Computed values

NaLiCo2Cl6 [C2/c] | r2SCAN+U+rVV10 | unit cell volume 900.8 Å³ | number of formula units Z 4
D023 HfAl3 [I4/mmm] | PBE0 | unit cell volume 271.4 Å³ | number of formula units Z 4
Br₃FeRb [P1̄] | r2SCAN+U+rVV10 | volume of the conventional unit cell (Z = 2) 320.8 Å³
Ag2SrO2 [C2/c] | PBEsol (remark: doubtful) | unit-cell volume (20 atoms) 331.5 Å³ | volume per atom 16.57 Å³
IrLaSb₂ [P4/nmm] | r2SCAN+SOC | volume of the conventional unit cell (8 atoms) 200.5 Å³
Ga₂O₆TiZn [Pna2₁] | r²SCAN | cell volume (Z = 4) 414.4 Å³
CaMgAmNbO6 [Pc] | r²SCAN | cell volume V (20 atoms) 241.4 Å³ | volume per atom 12.07 Å³
half-Heusler NiSbY | PBE | volume of the unit cell (Z = 4) 257.8 Å³
Ba₃Zn₂ [P3̄m1] | PBEsol | volume of the unit cell 189.4 Å³ | number of atoms in the cell 5 | volume per atom 37.89 Å³
Ni₇O₄₈SnTa₁₆ [P1̄] | r2SCAN+U | volume of the conventional unit cell 830.9 Å³ | number of formula units Z 1
AlGaN₅Sc₃ [R3m] | PBEsol | cell volume (hexagonal axes) 385.9 Å³ | number of formula units Z 3
Ge₂O₈SiSn [C2/m] | rigid-ion Morse (force field) | volume of the unit cell 233.5 Å³ | number of formula units Z 2